Simulation summary

Within DFT-r2SCAN, Li2TaO3 (Immm) is found to have a conventional cell volume of 109.2 Å³, a number of formula units Z of 2 and a volume per atom of 9.100 Å³.
Within PET-OMAD-S (machine-learned potential), CaC2-type YC2 is found to have a conventional cell volume of 80.77 Å³ and a number of formula units Z of 2.
Hf2MnNi9 (#123) was studied in DFT-r2SCAN, where its conventional cell volume (12 atoms) equals 145.9 Å³ and its volume per atom equals 12.16 Å³.
Within DFT-HSE06, Sc2B3C (#44) is found to have a conventional cell volume of 112.2 Å³, a number of atoms in the cell of 12 and a volume per atom of 9.352 Å³.
Al(OH)2F (#2) was studied in rev-vdW-DF2, where its conventional cell volume (12 atoms) equals 103.9 Å³.
Within DFT-r2SCAN, YAuZn2Ge (#107) is found to have a conventional cell volume of 187.0 Å³ and a number of formula units Z of 2.
BaZn2Si (Pmmn) was studied in HSEsol, where its conventional cell volume equals 174.8 Å³ and its number of atoms in the cell equals 8.
Within HSEsol, Pt5S5O3 (#8) is found to have a conventional cell volume (26 atoms) of 445.4 Å³.
Within r²SCAN+rVV10, SrCdSiS4 (Ama2) is found to have a conventional cell volume (Z = 4) of 662.5 Å³.
Within r²SCAN+U, Na2MnPdF6 (#14) is found to have a conventional cell volume of 256.6 Å³ and a number of atoms in the cell of 20.
MoSeS (#164) was studied in HSE06+D3, where its conventional cell volume equals 107.2 Å³, its number of atoms in the cell equals 6 and its volume per atom equals 17.87 Å³.
Within DFT-r2SCAN, V3InN (Cmcm) is found to have a conventional cell volume (20 atoms) of 269.6 Å³.
β-LaSc3B4O12 (#155) was studied in DFT-PBE, where its conventional cell volume (hexagonal axes, 60 atoms) equals 681.9 Å³.
Within LAK, CsCl-type MgPd is found to have a conventional cell volume (2 atoms) of 32.93 Å³.
Within DFT-r2SCAN, CaLaCo4Ge4 (#123) is found to have a conventional cell volume (10 atoms) of 165.0 Å³ and a volume per atom of 16.50 Å³.
AuNi3Sn4 (#10) was studied in DFT-PBEsol, where its conventional cell volume (Z = 1) equals 144.1 Å³.
Within DFT-r2SCAN, Pr2Ga2Ge (Cmcm) is found to have a conventional cell volume (20 atoms) of 479.8 Å³.
Within DFT-r2SCAN, Li3Sb (#225) is found to have a conventional cell volume of 280.5 Å³ and a number of formula units Z of 4.
Within DFT-r2SCAN, CuAgMnSiS4 (#82) is found to have a conventional cell volume of 316.7 Å³, a number of formula units Z of 2 and a volume per atom of 19.79 Å³.
Tl2MnIn2Cl6 (C2/m) was studied in r²SCAN+U+rVV10, where its conventional cell volume (Z = 2) equals 666.6 Å³ and its volume per atom equals 30.30 Å³.
Zn5NiO6 (#12) was studied in HISS, where its conventional cell volume equals 228.1 Å³, its number of atoms in the cell equals 24 and its volume per atom equals 9.505 Å³.
Si2CO2 (#5) was studied in r²SCAN+rVV10, where its conventional cell volume (160 atoms) equals 1827 Å³.
Within r²SCAN+U, Pb2MoO5 (C2/m) is found to have a conventional cell volume of 559.7 Å³ and a number of atoms in the cell of 32.
Within DFT-r2SCAN, GdBi2O4F (#10) is found to have a conventional cell volume of 126.0 Å³, a number of atoms in the cell of 8 and a volume per atom of 15.75 Å³.